With r²SCAN, we obtain for Sr₃Cr₂W₂O₁₂ (P-4m2, no. 115) a cell volume of 233.1 Å³, a number of formula units Z of 1 and a volume per atom of 12.27 Å³.
With r2SCAN+rVV10, we obtain for Ag₂HgGeSe₄ (Pmn2₁, no. 31) a cell volume of 416.0 Å³ and a number of atoms in the cell of 16.
With r²SCAN, we obtain for CuAu-type InGaAs₂ a cell volume of 102.1 Å³ and a number of formula units Z of 1.
Calculations on Ni₅Pd (R32, no. 155) with GGA-PBEsol yield a cell volume (hexagonal axes) of 201.7 Å³ and a number of formula units Z of 3.
With r²SCAN, we obtain for La2ZnPtO6 (R-3) a cell volume (hexagonal axes) of 375.6 Å³ and a number of atoms in the cell of 30.
Calculations on CsRbAuBi (Ama2) with LDA yield a cell volume (16 atoms) of 611.0 Å³.
Calculations on Na₄B₅C₅ (C2/m, no. 12) with r²SCAN yield a cell volume (56 atoms) of 569.0 Å³ and a volume per atom of 10.16 Å³.
With r²SCAN, we obtain for Cs₅Ge₃ (Amm2, no. 38) a cell volume (64 atoms) of 3970 Å³.
With GGA-PBEsol, we obtain for cubic perovskite LaFeO₃ (remark: doubtful) a cell volume (Z = 1) of 55.08 Å³.
With PET-OMat-S (machine-learned potential), we obtain for HfNb2P (Cmcm) a cell volume of 281.5 Å³ and a number of formula units Z of 4.
Calculations on Na₄BiVO₆ (C2/c, no. 15) with PBE+U yield a cell volume of 611.5 Å³ and a number of atoms in the cell of 48.
Calculations on MnPd₁₅Au₄ (P4/mmm, no. 123) with r²SCAN yield a cell volume of 308.4 Å³, a number of atoms in the cell of 20 and a volume per atom of 15.42 Å³.
Calculations on Ir₂CuSn₄P (I-42m, no. 121) with r²SCAN yield a cell volume of 413.4 Å³, a number of formula units Z of 2 and a volume per atom of 25.84 Å³.
With GGA-PBEsol, we obtain for Lu₃GaInN₅ (Imm2, no. 44) a cell volume (20 atoms) of 248.1 Å³.
Calculations on TiTa₂C₂ (Immm, no. 71) with LDA yield a cell volume of 122.4 Å³ and a number of atoms in the cell of 10.
With r²SCAN, we obtain for HfSeS (P3m1, no. 156) a cell volume of 75.18 Å³, a number of atoms in the cell of 3 and a volume per atom of 25.06 Å³.